{"compound": "(0001) Zr2V3Ru surface", "space_group": "P6_3/mmc, no. 194", "system": "outermost layer Ru, subsurface Zr and, on the other side, outermost layer Zr, subsurface 3 V", "method": "r²SCAN", "surface energy averaged over both terminations [J m-2]": 2.74, "mean tensile surface stress τ (in-plane average) [N/m]": 3.0}
{"compound": "Sr2PtGa3", "space_group": "P6_3/mmc, no. 194", "method": "r²SCAN", "wavelength of the reflectance dip [nm]": 530, "reflectance at the local minimum of the reflection spectrum [%]": 46}
{"compound": "Sr2Ga7Ge", "space_group": "P-4m2", "method": "r²SCAN", "D(E_F) [per eV per atom]": 0.20}
{"compound": "Pb2MnCl6", "space_group": "P4_2/mnm, no. 136", "method": "r²SCAN+U+rVV10", "CBM effective mass [m0]": 1.60}
{"compound": "tetragonal TiAlN2(001) [rock salt (100)] contact on cubic ruthenium monosilicide (100)", "method": "r²SCAN+rVV10 with HSE06 band edges", "remark": "this method failed a lab check: a barrier's change between two metals on one substrate", "n-type SBH [eV]": 0.418, "p-type SBH [eV]": 0.279}
{"compound": "Sc3Au3Sb4", "space_group": "I-43d, no. 220", "method": "r²SCAN", "bulk modulus [GPa]": 90}
{"compound": "Pb2Sn2HgSe5", "space_group": "Cm", "method": "rev-vdW-DF2", "formation energy per atom [eV/atom]": -0.45}
{"compound": "wurtzite ZnO", "space_group": "P63mc", "system": "Cu on Zn's site next to Na on Zn's site", "method": "PBE0", "E(0/−1) - E_VBM [eV]": 1.05}
{"compound": "Mg2CrGa3", "space_group": "Cmcm", "method": "r²SCAN", "shear modulus G [GPa]": 42.1, "E-modulus [GPa]": 105, "Poisson's ratio ν": 0.25, "density ρ [g cm⁻³]": 4.98, "bulk modulus −V(∂P/∂V) [GPa]": 69.2, "A^U": 0.90}
{"compound": "Ca4PbTe5", "space_group": "I4/mmm, no. 139", "method": "HSE", "calculated smallest direct gap [eV]": 1.731}
{"compound": "CaLaMg2Sn2", "space_group": "P-3m1, no. 164", "method": "r²SCAN", "shear modulus G [GPa]": 37.3, "E-modulus [GPa]": 89.5, "Poisson's ratio ν": 0.20, "density ρ [g cm⁻³]": 4.77, "bulk modulus −V(∂P/∂V) [GPa]": 48.1, "A^U": 0.53}
{"compound": "Cs2RbTaPo4", "space_group": "I-42m, no. 121", "method": "r²SCAN+rVV10 shifted to the HSE06 gap", "static refractive index n(0)": 2.40, "electronic part of the relative permittivity (ε_el)": 5.77, "real part of the complex refractive index at 589 nm": 2.91, "birefringence in the long-wavelength limit": 0.022, "Δn at 589 nm": 0.035, "direct absorption edge (α = 1 μm⁻¹) [eV]": 1.83}
{"compound": "FrOsF6", "space_group": "R-3m", "method": "HSE", "formation energy per atom [eV/atom]": -2.30}
{"compound": "YSc3Se6", "space_group": "P2_1/m, no. 11", "method": "r²SCAN", "E above hull [meV/atom]": 38, "energy of cohesion [eV/atom]": 5.13, "density ρ [g cm⁻³]": 4.87}
{"compound": "fcc gold(111)/cubic strontium sulfide (100) interface, lattice match 2", "method": "r²SCAN+rVV10", "remark": "this method failed a lab check: work of separation", "work of separation [J m-2]": 0.840}
{"compound": "V2W5", "space_group": "C2/m, no. 12", "method": "r²SCAN", "average Bader volume of V [Å^3]": 10.2, "average Bader volume of W [Å^3]": 17.1}
{"compound": "M-holmium orthotantalate", "system": "O vacancy, Wyckoff position 8f (0.24, 0.47, 0.21), at the chemical potential limit most favorable to the defect", "method": "r²SCAN with HSE06 band edges", "formation energy in the +2 charge state with the Fermi level at the valence band maximum [eV]": -5.59, "formation energy in the +1 charge state with the Fermi level at the valence band maximum [eV]": -2.10, "formation energy in the 0 charge state with the Fermi level at the valence band maximum [eV]": 1.75, "formation energy in the -1 charge state with the Fermi level at the valence band maximum [eV]": 6.86, "formation energy in the -2 charge state with the Fermi level at the valence band maximum [eV]": 12.47}
{"compound": "L12 VIr3(110)/cubic lead selenide (110) interface", "method": "r²SCAN+rVV10", "remark": "this method failed a lab check: work of separation", "work of separation [J m-2]": 2.33}
{"compound": "YCuZnAl", "space_group": "F-43m", "method": "r²SCAN", "lightness in the CIE L*a*b* color space": 81, "a*": -2, "CIE 1976 b* coordinate": 5, "chroma in the CIE L*a*b* colour space": 6}
{"compound": "CaAg2Zn", "space_group": "Pnma, no. 62", "method": "r²SCAN", "D(E_F) [per eV per atom]": 0.43}
{"compound": "PaCu4Al2", "space_group": "I4/mmm, no. 139", "method": "r²SCAN", "lightness in the CIE L*a*b* color space": 81, "a*": -3, "CIE 1976 b* coordinate": 7, "chroma in the CIE L*a*b* colour space": 7}
{"compound": "LiSr2TcH6", "space_group": "P-3m1, no. 164", "method": "r²SCAN", "ab-plane effective electron mass [m0]": 1.1, "m_e* along c [m0]": 1.7}
{"compound": "CsRbCo2Cl6", "space_group": "C2/c, no. 15", "method": "r²SCAN+U+rVV10", "V/N [Å3/atom]": 33.3}
{"compound": "beta-tin(II) tetraborate", "system": "N atom occupying an O lattice site, Wyckoff position 4b at (0.22, 0.87, 0.27)", "method": "r²SCAN with HSE06 band edges", "remark": "further charges may be stable", "zero-phonon energy for electron capture at a centre of charge 0 [eV]": 3.66, "reorganization energy for electron capture by the q = 0 defect [eV]": 1.24, "avg. phonon energy (e⁻ capture at q = 0) [meV]": 112, "classical barrier for nonradiative electron capture in the 0 charge state [eV]": 1.19, "free-to-bound emission peak (radiative electron capture, initial q = 0) [eV]": 2.43, "emission linewidth at 300 K for electron capture by the 0 charge state [eV]": 0.89}